At the r²SCAN+rVV10 level, tetragonal Ca4Sb2S [I-42d] (remark: has imaginary modes) shows a largest imaginary phonon frequency of -16 1/cm, a max. phonon frequency of 257 1/cm and a highest zone-center longitudinal optical phonon frequency of 257 1/cm.
According to r²SCAN+rVV10, orthorhombic MgScInTe3 [Cmcm] (remark: has imaginary modes) has a largest imaginary phonon frequency of -15 1/cm, a max. phonon frequency of 308 1/cm and a highest zone-center longitudinal optical phonon frequency of 307 1/cm.
According to r²SCAN+rVV10, trigonal TlAgHfCl6 [P-31c] (remark: has imaginary modes) has a largest imaginary phonon frequency of -25 1/cm and a max. phonon frequency of 325 1/cm.
According to r²SCAN+rVV10, SiTe [C2] (remark: has imaginary modes) has a largest imaginary phonon frequency of -45 1/cm, a max. phonon frequency of 501 1/cm and a highest zone-center longitudinal optical phonon frequency of 491 1/cm.
According to DFT-r2SCAN, Sr2ZnWO6 [Fm-3m] (remark: has imaginary modes) has a largest imaginary phonon frequency of -133 1/cm and a max. phonon frequency of 873 1/cm.
According to DFT-r2SCAN, CaBiRhO6 [P-31c] (remark: has imaginary modes) has a largest imaginary phonon frequency of -13 1/cm.
According to DFT-r2SCAN, CaNb2O6 [P-31m] (remark: has imaginary modes) has a largest imaginary phonon frequency of -110 1/cm, a max. phonon frequency of 746 1/cm and a highest zone-center longitudinal optical phonon frequency of 746 1/cm.
At the DFT-r2SCAN level, monoclinic CaAl2TeO6 [C2/c] (remark: has imaginary modes) shows a largest imaginary phonon frequency of -63 1/cm, a max. phonon frequency of 968 1/cm and a highest zone-center longitudinal optical phonon frequency of 968 1/cm.